Calculations on Na3Mg2RuO6 (C2/m) with r²SCAN yield an elastic tensor component C11 of 247 GPa, an elastic tensor component C12 of 65.4 GPa, an elastic tensor component C13 of 45.6 GPa, an elastic tensor component C22 of 251 GPa, an elastic tensor component C23 of 46.2 GPa and an elastic tensor component C33 of 202 GPa.

With r²SCAN, we obtain for Sc2Co3Ni (R-3m) an elastic tensor component C11 of 257 GPa, an elastic tensor component C12 of 124 GPa, an elastic tensor component C13 of 74.7 GPa, an elastic tensor component C33 of 222 GPa, an elastic tensor component C44 of 51.4 GPa and an elastic tensor component C14 of 16.3 GPa.

Calculations on Au5Si2Bi2 (P-1) with r²SCAN yield an elastic tensor component C45 of 0.5 GPa, an elastic tensor component C46 of -0.2 GPa and an elastic tensor component C56 of 10.0 GPa.

Calculations on Y6Sn2SbTe3 (C2/m) with r2SCAN+rVV10 yield an elastic tensor component C11 of 139 GPa, an elastic tensor component C12 of 20.3 GPa, an elastic tensor component C13 of 23.2 GPa, an elastic tensor component C22 of 109 GPa, an elastic tensor component C23 of 55.6 GPa and an elastic tensor component C33 of 105 GPa.

Calculations on La2PdGe (P21/m) with r²SCAN yield an elastic tensor component C11 of 86.9 GPa, an elastic tensor component C12 of 44.7 GPa, an elastic tensor component C13 of 52.6 GPa, an elastic tensor component C22 of 97.7 GPa, an elastic tensor component C23 of 57.2 GPa and an elastic tensor component C33 of 97.4 GPa.

With r²SCAN, we obtain for Ba3PdIn3 (C2/m) an elastic tensor component C11 of 38.9 GPa, an elastic tensor component C12 of 20.7 GPa, an elastic tensor component C13 of 18.4 GPa, an elastic tensor component C22 of 33.3 GPa, an elastic tensor component C23 of 23.4 GPa and an elastic tensor component C33 of 53.9 GPa.

With r2SCAN+rVV10, we obtain for Y6SnBi2Te3 (C2/m) an elastic tensor component C11 of 141 GPa, an elastic tensor component C12 of 19.7 GPa, an elastic tensor component C13 of 23.3 GPa, an elastic tensor component C22 of 110 GPa, an elastic tensor component C23 of 58.3 GPa and an elastic tensor component C33 of 105 GPa.

Calculations on C3H7CoNO7 (P212121) with r2SCAN+U+rVV10 yield an elastic tensor component C44 of 22.0 GPa, an elastic tensor component C55 of 11.3 GPa and an elastic tensor component C66 of 30.3 GPa.